Computed values

At the r2SCAN+rVV10 level, C$_{11}$H$_{17}$Br$_2$InN$_4$OS in P$\bar{1}$ shows a hole mass (at 7° from [10−1]) of 1.6 m_e, a hole mass (at 30° from [101]) of 7.2 m_e and a hole mass (at 2° from b) of 11 m_e. At the HSE06 hybrid DFT level, Cs$_2$LiCaCl$_5$ in Cmc2$_1$ shows a computed band gap of 6.5 eV.